| Formula | Space group | Method | Result |
|---|---|---|---|
| tetragonal HfTaN | P4/nmm, tetragonal | r2SCAN | ω_p 5.16 eV; r.m.s. Fermi speed 5.79 ×10⁵ m/s; product of resistivity and mean free path 11.5 ×10⁻¹⁶ Ω m²; minimum plasma frequency 5.12 eV; maximum plasma energy ħω_p 5.19 eV; ρ × λ (best axis) 10.2 ×10⁻¹⁶ Ω m² |
| tetragonal Ba2CaPt4Sn3 | P-4m2, tetragonal | r2SCAN | ω_p 3.40 eV; r.m.s. Fermi speed 4.18 ×10⁵ m/s; product of resistivity and mean free path 19.9 ×10⁻¹⁶ Ω m²; minimum plasma frequency 2.64 eV; maximum plasma energy ħω_p 3.73 eV; ρ × λ (best axis) 17.0 ×10⁻¹⁶ Ω m² |
| monoclinic Ca2Pd2Si | C2/c, monoclinic | r2SCAN | ω_p 3.42 eV; r.m.s. Fermi speed 4.29 ×10⁵ m/s; product of resistivity and mean free path 19.9 ×10⁻¹⁶ Ω m²; minimum plasma frequency 2.01 eV; maximum plasma energy ħω_p 5.16 eV; ρ × λ (best axis) 9.72 ×10⁻¹⁶ Ω m² |
| tetragonal Hf3Pd4Al | P4/mmm, tetragonal | r2SCAN | ω_p 4.76 eV; r.m.s. Fermi speed 4.82 ×10⁵ m/s; product of resistivity and mean free path 11.1 ×10⁻¹⁶ Ω m²; minimum plasma frequency 2.90 eV; maximum plasma energy ħω_p 5.46 eV; ρ × λ (best axis) 8.42 ×10⁻¹⁶ Ω m² |
| orthorhombic Sr4PdBi8 | Pmm2, orthorhombic | r2SCAN+rVV10 | ω_p 3.48 eV; r.m.s. Fermi speed 6.67 ×10⁵ m/s; product of resistivity and mean free path 31.3 ×10⁻¹⁶ Ω m²; minimum plasma frequency 1.33 eV; maximum plasma energy ħω_p 4.28 eV; ρ × λ (best axis) 23.0 ×10⁻¹⁶ Ω m² |
| tetragonal Hf2ZrNi2 | P4/mbm, tetragonal | r2SCAN | ω_p 2.90 eV; r.m.s. Fermi speed 2.48 ×10⁵ m/s; product of resistivity and mean free path 15.5 ×10⁻¹⁶ Ω m²; minimum plasma frequency 2.34 eV; maximum plasma energy ħω_p 3.78 eV; ρ × λ (best axis) 9.22 ×10⁻¹⁶ Ω m² |
| EuMo2Ge2N | P4/mmm | r2SCAN | ω_p 3.51 eV; r.m.s. Fermi speed 3.49 ×10⁵ m/s; product of resistivity and mean free path 15.7 ×10⁻¹⁶ Ω m²; minimum plasma frequency 2.74 eV; maximum plasma energy ħω_p 3.83 eV; ρ × λ (best axis) 13.4 ×10⁻¹⁶ Ω m² |
| tetragonal Cu4Ag | P4/nmm, tetragonal | r2SCAN | ω_p 8.53 eV; r.m.s. Fermi speed 11.1 ×10⁵ m/s; product of resistivity and mean free path 7.73 ×10⁻¹⁶ Ω m²; minimum plasma frequency 8.16 eV; maximum plasma energy ħω_p 8.70 eV; ρ × λ (best axis) 7.23 ×10⁻¹⁶ Ω m² |
| B2 LaAg | - | r2SCAN | ω_p 5.06 eV; r.m.s. Fermi speed 6.17 ×10⁵ m/s; product of resistivity and mean free path 12.1 ×10⁻¹⁶ Ω m² |
| orthorhombic Sr3Bi2O | Cmcm, orthorhombic | r2SCAN+rVV10 | ω_p 4.33 eV; r.m.s. Fermi speed 12.1 ×10⁵ m/s; product of resistivity and mean free path 31.9 ×10⁻¹⁶ Ω m²; minimum plasma frequency 0.12 eV; maximum plasma energy ħω_p 6.04 eV; ρ × λ (best axis) 15.7 ×10⁻¹⁶ Ω m² |
| Sm3Cu4Ge4 | Immm | r2SCAN | ω_p 3.13 eV; r.m.s. Fermi speed 5.91 ×10⁵ m/s; product of resistivity and mean free path 31.2 ×10⁻¹⁶ Ω m²; minimum plasma frequency 2.49 eV; maximum plasma energy ħω_p 3.81 eV; ρ × λ (best axis) 22.1 ×10⁻¹⁶ Ω m² |
| orthorhombic Y3Ni4 | Cmcm, orthorhombic | r2SCAN | ω_p 2.48 eV; r.m.s. Fermi speed 2.49 ×10⁵ m/s; product of resistivity and mean free path 21.5 ×10⁻¹⁶ Ω m²; minimum plasma frequency 1.49 eV; maximum plasma energy ħω_p 3.33 eV; ρ × λ (best axis) 12.4 ×10⁻¹⁶ Ω m² |